{"compound": "Pb₂Sn₂SeS₂Te", "space_group": "#8", "method": "DFT-HSE06", "conventional cell volume (16 atoms) [Å³]": 457.1, "volume per atom [Å³]": 28.57}
{"compound": "SnSe", "space_group": "P-3m1", "method": "DFT-HSE06", "unit-cell volume [Å³]": 136.4, "number of formula units Z": 2}
{"compound": "SrY₂Cl₈", "space_group": "#123", "method": "DFT-HSE06", "cell volume V (11 atoms) [Å³]": 298.8}
{"compound": "(AsClF2)(AsCl2F)", "space_group": "P1", "method": "r2SCAN+rVV10", "conventional cell volume (8 atoms) [Å³]": 186.6, "volume per atom [Å³]": 23.33}
{"compound": "B4P3N", "space_group": "Cm", "method": "MACE-MPA-0 (machine-learned potential)", "volume of the conventional unit cell (Z = 2) [Å³]": 169.4}
{"compound": "wurtzite GaAs", "space_group": "#186", "method": "PBE+D3(BJ)", "unit cell volume (Z = 2) [Å³]": 92.67}
{"compound": "WMoSe4", "space_group": "Cmc21", "method": "DFT-r2SCAN", "unit-cell volume [Å³]": 575.3, "number of formula units Z": 4}
{"compound": "GeH3F", "space_group": "P21/c", "method": "HSE06+D3", "volume of the conventional unit cell [Å³]": 273.9, "number of formula units Z": 4}
{"compound": "LaMgTiN3", "space_group": "Imm2", "method": "DFT-r2SCAN", "unit cell volume (12 atoms) [Å³]": 154.1, "volume per atom [Å³]": 12.84}
{"compound": "Nb4Ru2CoCu", "space_group": "Amm2", "method": "DFT-r2SCAN", "cell volume V (16 atoms) [Å³]": 243.7}
{"compound": "Sr₄N₂IF", "space_group": "#166", "method": "DFT-r2SCAN", "unit cell volume (hexagonal axes) [Å³]": 546.7, "number of formula units Z": 3}
{"compound": "Ti₃SiO₈", "space_group": "#156", "method": "rigid-ion Morse (force field)", "conventional cell volume [Å³]": 259.3, "number of formula units Z": 1}
{"compound": "SO₃", "space_group": "#144", "method": "r2SCAN+rVV10", "volume of the conventional unit cell (12 atoms) [Å³]": 154.2}
{"compound": "PrIr₂Zn₄", "space_group": "#136", "method": "DFT-r2SCAN", "volume of the conventional unit cell (Z = 2) [Å³]": 239.1, "volume per atom [Å³]": 17.08}
{"compound": "K₅H₄F", "space_group": "#12", "method": "DFT-r2SCAN", "cell volume V (Z = 2) [Å³]": 432.2}
{"compound": "BaNi₂Cd", "space_group": "#166", "method": "DFT-r2SCAN", "volume of the unit cell (hexagonal axes) [Å³]": 274.6, "number of atoms in the cell": 12, "volume per atom [Å³]": 22.88}